Simulation summary

[r²SCAN+rVV10] FePd7 (space group Fm-3m): magnetic moment = 6.03 μB/formula unit
[DFT (PBEsol)] Co3Al (space group Fm-3m, No. 225): magnetic moment = 3.96 μB/formula unit
[vdW-DF] CoNi3Al2 (space group P2/m, No. 10) (remark: another spin order may be lower): magnetic moment = 1.59 μB/formula unit
[r2SCAN meta-GGA] Rh6AgGe3Sb (space group P-6m2, No. 187): magnetic moment = 0.00 μB/formula unit
[DFT (PBEsol)] KCu8Se2 (space group Cmmm, No. 65): magnetic moment = 0.00 μB/formula unit
[r2SCAN meta-GGA] LaAu2Bi (space group P63/mmc): magnetic moment = 0.00 μB/formula unit
[r²SCAN+rVV10] CsAgHfSe3 (space group Cmcm): magnetic moment = 0.00 μB/formula unit
[r²SCAN+rVV10] V7Ge (space group Im-3m): magnetic moment = 0.00 μB/formula unit
[HSE06 hybrid DFT] Nb3Co2Al3 (space group P-62m) (remark: another spin order may be lower): magnetic moment = 2.38 μB/formula unit
[HSE06 hybrid DFT] UIrAl (space group P-62m) (remark: other calculations of this phase find no net moment): magnetic moment = 2.18 μB/formula unit
[optB86b-vdW] CaC2-type KO2: magnetic moment = 1.00 μB/formula unit
[r2SCAN meta-GGA] Ba2Mn2SnAs4 (space group P-4m2, No. 115): magnetic moment = 0.00 μB/formula unit
[r2SCAN meta-GGA] NaLi5B2N4 (space group P2/c, No. 13): magnetic moment = 0.00 μB/formula unit
[HSE06+D3] Th3Ni3Sb4 (space group I-43d, No. 220): magnetic moment = 0.00 μB/formula unit
[r2SCAN meta-GGA] CoRuGaGe (space group F-43m): magnetic moment = 0.00 μB/formula unit
[r2SCAN meta-GGA] TaMnCo4Al2 (space group R-3m): magnetic moment = 6.0 μB/formula unit
[r2SCAN meta-GGA] ZnTa2O5 (space group P-1, No. 2): magnetic moment = 0.00 μB/formula unit
[HSEsol] KInTe2 (space group I-4m2, No. 119): magnetic moment = 0.00 μB/formula unit
[r²SCAN+U+rVV10] SrMn5Cl12 (space group C2/m, No. 12): magnetic moment = 5.00 μB/formula unit
[r2SCAN meta-GGA] CrPd12Zn3 (space group P4/mmm, No. 123) (remark: other calculations of this phase find no net moment): magnetic moment = 2.95 μB/formula unit
[r²SCAN+D3] CrSi (space group P213): magnetic moment = 0.6 μB/formula unit
[vdW-DF-C09] MnPtO4 (space group I41md) (remark: not the ground state): magnetic moment = 2.81 μB/formula unit
[PBEsol+SOC] K2BaMnV2O8 (space group P-3m1): magnetic moment = 5.00 μB/formula unit
[r2SCAN meta-GGA] Na2ZnH4 (space group Pmn21, No. 31): magnetic moment = 0.00 μB/formula unit
[r²SCAN+U] NiCo2(AsO4)2 (space group Cmce): magnetic moment = 0.00 μB/formula unit
[r2SCAN meta-GGA] YVCo3 (space group Fm-3m, No. 225) (remark: the magnetic order is undecided): magnetic moment = 1.71 μB/formula unit
[r2SCAN meta-GGA] V2O4F (space group C2/c, No. 15): magnetic moment = 1.00 μB/formula unit
[r2SCAN meta-GGA] NbRu (space group P4/mmm, No. 123): magnetic moment = 0.4 μB/formula unit
[r2SCAN meta-GGA] KAgSb (space group P4/nmm, No. 129): magnetic moment = 0.00 μB/formula unit
[r²SCAN+rVV10] Sr2AuAl (space group R3m): magnetic moment = 0.18 μB/formula unit
[r2SCAN meta-GGA] CoPtNiAl (space group Pmmm, No. 47) (remark: another spin order may be lower): magnetic moment = 2.13 μB/formula unit
[r²SCAN+U] pyroxmangite (MnSiO3) (remark: the magnetic order is undecided): magnetic moment = 0.00 μB/formula unit